Simulation summary

At the PBEsol level, MnNF [Pmn21, No. 31] shows a volume of the unit cell of 126.2 Å³ and a number of formula units Z of 4.
According to LDA, TiSiO4 [Cmmm, No. 65] has a conventional cell volume of 106.7 Å³ and a number of atoms in the cell of 12.
According to PBEsol, kesterite-type Cu2ZnGeS4 has a unit cell volume of 291.2 Å³ and a number of formula units Z of 2.
According to r2SCAN, Re2FeB2 [P4/mbm] has a volume of the unit cell (Z = 2) of 99.26 Å³.
According to MACE-MPA-0 (machine-learned potential), Zr6Ga2FeN3 [C2/m] has a unit cell volume of 381.0 Å³ and a number of formula units Z of 2.
According to N12, Mg2HfTiO6 [R3, No. 146] has a cell volume V (hexagonal axes) of 628.2 Å³ and a number of atoms in the cell of 60.
At the r2SCAN+U level, Rb4TlCu3F12 [Im-3m] shows a unit cell volume of 603.6 Å³ and a number of formula units Z of 2.
At the r2SCAN level, CaZrAsPO8 [Cm] shows a unit cell volume of 328.1 Å³ and a number of atoms in the cell of 24.
At the TPSS level, Sn3PbSe4 [Pm-3m, No. 221] shows a unit-cell volume of 224.4 Å³ and a number of formula units Z of 1.
At the r2SCAN level, InSbS3Se [P1, No. 1] shows a cell volume V (Z = 1) of 178.3 Å³.
At the r2SCAN level, LaAu6Al3 [P1, No. 1] shows a volume of the conventional unit cell of 195.6 Å³ and a number of formula units Z of 1.
At the SevenNet-l3i5 (machine-learned potential) level, In3Ag5O4 [Pm, No. 6] shows a volume of the unit cell of 231.3 Å³ and a number of formula units Z of 1.